Calculated properties

At the r²SCAN level, Ba4MgPu3O12 [C2/m] shows a total magnetic moment per atom of 0.00 μ_B/atom.
At the r²SCAN level, GdNiBi2 [P4/nmm] shows a total magnetic moment per atom of 1.77 μ_B/atom.
According to r2SCAN+rVV10, Zr3HgO [Pm-3m] (remark: the magnetic order is undecided) has a total magnetic moment per atom of 0.00 μ_B/atom.
At the r²SCAN level, Ba4ScPu3O12 [Im-3m] shows a total magnetic moment per atom of 0.55 μ_B/atom.
At the r2SCAN+U+rVV10 level, CoC4O4·4H2O [C2/c] shows a total magnetic moment per atom of 0.00 μ_B/atom.
At the r2SCAN+D4 level, Ga2SeS [Pnma] shows a total magnetic moment per atom of 0.00 μ_B/atom.
According to B3LYP, cubic trivanadium silicide has a total magnetic moment per atom of 0.09 μ_B/atom.
At the r2SCAN+rVV10 level, Sc2Si5Sb3 [P-1] shows a total magnetic moment per atom of 0.00 μ_B/atom.